Computed values

r2SCAN+rVV10 run on MnRa₂As₂ in No. 72 finished: mean atoms-in-molecules (AIM) basin volume for Ra = 34.2 Å3, mean atoms-in-molecules (AIM) basin volume for Mn = 14.5 Å3, mean atoms-in-molecules (AIM) basin volume for As = 40.0 Å3
DFT-r2SCAN run on Mg2PdIn5 in Cmcm finished: mean atoms-in-molecules (AIM) basin volume for Mg = 7.3 Å3, mean atoms-in-molecules (AIM) basin volume for Pd = 28.3 Å3, mean atoms-in-molecules (AIM) basin volume for In = 27.2 Å3
DFT-r2SCAN run on PdBa₅O in No. 15 finished: mean atoms-in-molecules (AIM) basin volume for Ba = 56.0 Å3, mean atoms-in-molecules (AIM) basin volume for Pd = 53.3 Å3, mean atoms-in-molecules (AIM) basin volume for O = 20.2 Å3
r2SCAN+U run on Pu₂Te₄O₁₁Cl₂ in No. 2 finished: mean atoms-in-molecules (AIM) basin volume for Pu = 16.0 Å3, mean atoms-in-molecules (AIM) basin volume for Te = 20.1 Å3, mean atoms-in-molecules (AIM) basin volume for Cl = 32.6 Å3, mean atoms-in-molecules (AIM) basin volume for O = 16.1 Å3
r2SCAN+U run on Fr2TlVF6 in R-3m finished: mean atoms-in-molecules (AIM) basin volume for Fr = 38.0 Å3, mean atoms-in-molecules (AIM) basin volume for Tl = 26.8 Å3, mean atoms-in-molecules (AIM) basin volume for V = 7.7 Å3, mean atoms-in-molecules (AIM) basin volume for F = 15.2 Å3
DFT-r2SCAN run on Sr3Ag4In2 in C2/m finished: mean atoms-in-molecules (AIM) basin volume for Sr = 21.0 Å3, mean atoms-in-molecules (AIM) basin volume for Ag = 30.8 Å3, mean atoms-in-molecules (AIM) basin volume for In = 31.0 Å3
DFT-r2SCAN run on Zn₅Cu₂Ca in No. 71 finished: mean atoms-in-molecules (AIM) basin volume for Ca = 14.3 Å3, mean atoms-in-molecules (AIM) basin volume for Cu = 16.7 Å3, mean atoms-in-molecules (AIM) basin volume for Zn = 16.6 Å3
DFT-r2SCAN run on B2 AlIr finished: mean atoms-in-molecules (AIM) basin volume for Ir = 22.7 Å3, mean atoms-in-molecules (AIM) basin volume for Al = 4.1 Å3
DFT-r2SCAN run on RuRb₃O₅ in No. 152 finished: mean atoms-in-molecules (AIM) basin volume for Rb = 25.6 Å3, mean atoms-in-molecules (AIM) basin volume for Ru = 10.7 Å3, mean atoms-in-molecules (AIM) basin volume for O = 17.1 Å3
DFT-r2SCAN run on Mn₂YCP in No. 63 finished: mean atoms-in-molecules (AIM) basin volume for Y = 13.7 Å3, mean atoms-in-molecules (AIM) basin volume for Mn = 11.3 Å3, mean atoms-in-molecules (AIM) basin volume for C = 14.3 Å3, mean atoms-in-molecules (AIM) basin volume for P = 19.4 Å3
DFT-r2SCAN run on Cu₄LaAsP₂ in No. 129 finished: mean atoms-in-molecules (AIM) basin volume for La = 19.9 Å3, mean atoms-in-molecules (AIM) basin volume for Cu = 12.8 Å3, mean atoms-in-molecules (AIM) basin volume for As = 19.3 Å3, mean atoms-in-molecules (AIM) basin volume for P = 18.6 Å3
r2SCAN+U run on NaCaMgFeSi4O12 in C2 finished: mean atoms-in-molecules (AIM) basin volume for Na = 8.0 Å3, mean atoms-in-molecules (AIM) basin volume for Ca = 11.5 Å3, mean atoms-in-molecules (AIM) basin volume for Mg = 4.5 Å3, mean atoms-in-molecules (AIM) basin volume for Fe = 7.6 Å3, mean atoms-in-molecules (AIM) basin volume for Si = 2.8 Å3, mean atoms-in-molecules (AIM) basin volume for O = 14.6 Å3
r2SCAN+rVV10 run on TaNi2Te2 in Pnma finished: mean atoms-in-molecules (AIM) basin volume for Ni = 12.5 Å3, mean atoms-in-molecules (AIM) basin volume for Ta = 13.9 Å3, mean atoms-in-molecules (AIM) basin volume for Te = 30.0 Å3
DFT-r2SCAN run on CuPaPO in No. 129 finished: mean atoms-in-molecules (AIM) basin volume for Pa = 17.6 Å3, mean atoms-in-molecules (AIM) basin volume for Cu = 11.7 Å3, mean atoms-in-molecules (AIM) basin volume for P = 19.2 Å3, mean atoms-in-molecules (AIM) basin volume for O = 10.7 Å3
DFT-r2SCAN run on ordered Cd₀.₅Zn₀.₅O in No. 4 finished: mean atoms-in-molecules (AIM) basin volume for Cd = 14.4 Å3, mean atoms-in-molecules (AIM) basin volume for Zn = 10.5 Å3, mean atoms-in-molecules (AIM) basin volume for O = 12.6 Å3
DFT-r2SCAN run on CuSb in No. 194 finished: mean atoms-in-molecules (AIM) basin volume for Cu = 13.6 Å3, mean atoms-in-molecules (AIM) basin volume for Sb = 24.9 Å3